Simulation summary

We ran PET-MAD-S 1.6 (machine-learned potential) on Ga5N2AsSb2 (Cm, no. 8) and found that its conventional cell volume (Z = 2) is 386.8 Å³ and its volume per atom is 19.34 Å³.
We ran PET-MAD-S 1.6 (machine-learned potential) on PbAg2I4 (C2/m, no. 12) and found that its unit cell volume is 541.8 Å³ and its number of atoms in the cell is 14.
When IrHf2Si2 (P4/mbm, no. 127) is calculated with r²SCAN, the volume of the conventional unit cell (10 atoms) is 161.1 Å³.
We ran TM on W5Ti4Al (P4/mmm, no. 123) and found that its volume of the conventional unit cell (Z = 1) is 156.5 Å³.
We ran GGA-PBE on LuNiC2 (Amm2) and found that its volume of the conventional unit cell (8 atoms) is 93.33 Å³.
We ran GGA-PBEsol on AgCu3O2 (R-3m, no. 166) and found that its volume of the conventional unit cell (hexagonal axes, 18 atoms) is 247.8 Å³.
When SnCdBa4As4 (Cm, no. 8) is calculated with GGA-PBEsol, the volume of the conventional unit cell (20 atoms) is 641.1 Å³ and the volume per atom is 32.06 Å³.
When Cu3Au-type Rh3Hf is calculated with GGA-PBEsol, the volume of the unit cell is 58.80 Å³ and the number of atoms in the cell is 4.
When CdZnP4 (Pc, no. 7) is calculated with BEEF-vdW, the unit-cell volume (12 atoms) is 266.8 Å³ and the volume per atom is 22.23 Å³.
We ran GGA-PBEsol on Mn (Im-3m, no. 229) and found that its unit-cell volume (2 atoms) is 20.96 Å³.
We ran HSE on Al3Cu3Ru (R3m, no. 160) and found that its cell volume (hexagonal axes) is 288.0 Å³, its number of atoms in the cell is 21 and its volume per atom is 13.71 Å³.
We ran r²SCAN on AlRh4Zr2As (R-3m, no. 166) and found that its volume of the unit cell (hexagonal axes, 24 atoms) is 380.2 Å³.
When Al2RuTi (P-6m2, no. 187) is calculated with BEEF-vdW, the unit cell volume (4 atoms) is 61.65 Å³ and the volume per atom is 15.41 Å³.
We ran r²SCAN on Co4Fe3Si (I-4m2, no. 119) and found that its cell volume V (Z = 2) is 178.4 Å³ and its volume per atom is 11.15 Å³.
We ran r2SCAN+rVV10 on BiPbCs (Imm2, no. 44) and found that its conventional cell volume (12 atoms) is 502.6 Å³.
When IrLa4SeS2 (P2/m, no. 10) is calculated with r²SCAN, the unit cell volume (8 atoms) is 216.2 Å³.
We ran vdW-DF3-opt2 on B1 ZnO and found that its unit cell volume (Z = 4) is 79.10 Å³.
When wurtzite BeO (P63mc) is calculated with BLYP, the conventional cell volume is 28.48 Å³ and the number of formula units Z is 2.
We ran MACE-MPA-0 (machine-learned potential) on Ni3PtFe3Mn (Cm, no. 8) (remark: not the ground state) and found that its cell volume V is 194.8 Å³ and its number of formula units Z is 2.
When BiTeS (P1) is calculated with LDA, the unit cell volume is 180.8 Å³ and the number of formula units Z is 2.
When SiGe (Pmma) is calculated with GGA-PBE, the unit cell volume is 87.73 Å³ and the number of atoms in the cell is 4.
When KNa2Au3Sb2 (R-3m) is calculated with GGA-PBEsol, the volume of the unit cell (hexagonal axes) is 612.7 Å³, the number of atoms in the cell is 24 and the volume per atom is 25.53 Å³.
We ran MACE-MPA-0 (machine-learned potential) on Sr2BaO3 (Immm, no. 71) and found that its unit-cell volume is 242.1 Å³ and its number of formula units Z is 2.
When TiAlAgSe4 (I-4, no. 82) is calculated with PET-OMAD-S (machine-learned potential), the volume of the conventional unit cell is 354.2 Å³ and the number of formula units Z is 2.